CdO (Fm-3m); r2SCAN; total magnetic moment per formula unit: 0.00 μB
monoclinic Cs2AgAlC6 (cesium silver aluminum carbide) (Cm); r2SCAN; magnetic moment per formula unit: 0.00 μB
tetragonal AlCd2Cl4Sb (I41/a); r²SCAN+rVV10; magnetic moment per formula unit: 0.00 μB
orthorhombic Zr-Mn-Al compound ZrMn6Al6 (Imm2); r2SCAN; net moment: 0.00 μB/formula unit
monoclinic Fe-Ni compound Fe4Ni (C2/m); r2SCAN (remark: other calculations of this phase find no net moment); total magnetic moment: 11.70 μB/formula unit
cubic Mn4Co8InGe3 (manganese cobalt indium germanide) (Pm-3m); r2SCAN; magnetic moment: 19.46 μB per formula unit
monoclinic Cs2YbF5 (cesium ytterbium fluoride) (C2/m); r2SCAN; total magnetic moment per formula unit: 1.00 μB
MnFe2Ni3 (Pmma); PBE (remark: another spin order may be lower); magnetic moment per formula unit: 9.56 μB
cubic Zr-Hg compound Zr7Hg (Fm-3m); r2SCAN; total spin moment: 0.00 μB/formula unit
monoclinic GeNi2Te3 (P21); r²SCAN+rVV10; net magnetic moment: 0.00 μB/formula unit
monoclinic AmTaF7 (americium tantalum fluoride) (P21/m); r2SCAN; magnetic moment per formula unit: 7.00 μB
hexagonal Hf-Ti compound HfTi2 (P6/mmm); revTPSS; total magnetic moment: 0.00 μB/formula unit
ZrTiTe4 (P-3m1); r²SCAN+rVV10; magnetic moment: 0.00 μB per formula unit
LiPaU2S4 (P2/m); r2SCAN; total spin moment: 0.00 μB/formula unit
orthorhombic AsB2P (Cmmm); r2SCAN; total magnetic moment: 0.00 μB per formula unit
cubic Ta7CuC8 (tantalum copper carbide) (Fm-3m); r2SCAN; total magnetic moment: 0.00 μB per formula unit
L12 FePd3 (Pm-3m); r²SCAN+D3; net magnetic moment: 4.45 μB per formula unit
tetragonal Ag2Mn3F12 (silver manganese fluoride) (P-4m2); PBE; total spin moment: 11.00 μB/formula unit
tetragonal K2CaNiF6 (potassium calcium nickel fluoride) (P4/mmm); r2SCAN; net magnetic moment: 0.00 μB per formula unit
tetragonal CaCoO (calcium cobalt oxide) (P42/mmc); r2SCAN (remark: another spin order may be lower); magnetic moment per formula unit: 1.00 μB
LaPd3Si2 (C2/m); r2SCAN; magnetic moment per formula unit: 0.00 μB
orthorhombic Mn3Zn2Ge5 (manganese zinc germanide) (Amm2); r2SCAN; net moment per formula unit: 1.01 μB
orthorhombic La5Ge4 (lanthanum germanide) (Pnma); r2SCAN; total magnetic moment: 0.9 μB per formula unit
cubic Cs2KLaCl6 (cesium potassium lanthanum chloride) (Fm-3m); r2SCAN; magnetic moment: 0.00 μB per formula unit
triclinic Cu5Ni2O7 (copper nickel oxide) (P1); r2SCAN; total magnetic moment: 0.00 μB per formula unit
monoclinic ZrMoO4 (zirconium molybdenum oxide) (P2/c); r²SCAN+U+rVV10 (remark: the magnetic order is undecided); net magnetic moment: 2.00 μB/formula unit
orthorhombic BrScSe (Pmmn); r²SCAN+rVV10; net moment: 0.00 μB/formula unit
CeBr2Cl (P21/m); r²SCAN+U; total spin moment per formula unit: 1.0 μB
trigonal phosphoryl trifluoride (P-3m1); r²SCAN+rVV10; total spin moment: 0.00 μB/formula unit
monoclinic rhenium dinitride (P21/c); r2SCAN; total magnetic moment: 0.00 μB per formula unit
cubic MnFe2Si (manganese iron silicide) (Fm-3m); v2-sregTM (remark: other calculations of this phase find no net moment); net moment: 3.00 μB/formula unit
μ-Ni7Ta6; r2SCAN; total spin moment per formula unit: 0.00 μB